Calculated properties

formula; symmetry; theory; result
hexagonal Hf₃Pb₂B₄; #187; DFT-PBEsol; cell volume V (Z = 1) 134.5 Å³
rhombohedral SnGe₃Si₂N₈; #160; DFT (r2SCAN); "unit cell volume (hexagonal axes) 416.0 Å³; number of atoms in the cell 42; volume per atom 9.906 Å³"
monoclinic Ag₅In; #12; DFT (r2SCAN); "volume of the conventional unit cell 215.8 Å³; number of formula units Z 2; volume per atom 17.98 Å³"
skutterudite iridium triarsenide; -; MS2; "unit-cell volume 602.2 Å³; number of formula units Z 8; volume per atom 18.82 Å³"
rhombohedral NaScS₂; #166; r2SCANh; "cell volume V (hexagonal axes, Z = 3) 240.4 Å³; volume per atom 20.03 Å³"
orthorhombic La₂TaNbO₂N₄; #31; hybrid DFT (HSE06); "cell volume V 265.6 Å³; number of formula units Z 2"
Sn5PoTe4; I4/m; r2SCAN+rVV10; "volume of the conventional unit cell (20 atoms) 642.8 Å³; volume per atom 32.14 Å³"
orthorhombic NaTmYb₂O₄; #65; DFT (r2SCAN); "unit-cell volume (Z = 2) 213.9 Å³; volume per atom 13.37 Å³"
rhombohedral perovskite lanthanum gallate; -; SevenNet-0 (machine-learned potential); volume of the unit cell (hexagonal axes, 30 atoms) 364.7 Å³
orthorhombic CrFePtAu; #25; DFT-PBEsol; volume of the conventional unit cell (4 atoms) 56.64 Å³
cubic HfNiGe; #216; DFT-PBEsol; "unit cell volume (12 atoms) 193.4 Å³; volume per atom 16.12 Å³"
hexagonal SiGe; #186; Tersoff (force field); cell volume V (8 atoms) 170.2 Å³